Computed values

DFT (r2SCAN) predicts that amorphous Si39La30Ta22Ti9 oxide (remark: a learned potential made the glass) has a formation energy of -3.201 eV/atom.
DFT (r2SCAN) predicts that melt-quenched amorphous Si₂₀.₄Ta₈.₈Y₄.₈O₅₈.₁N₇.₉ (remark: a learned potential made the glass) has a formation energy of -2.758 eV/atom.
DFT (r2SCAN) predicts that melt-quenched amorphous Si₂₄.₇Sc₁₁.₇Ti₂.₇O₃₇.₇N₂₃.₁ (remark: a learned potential made the glass) has a formation energy of -2.383 eV/atom.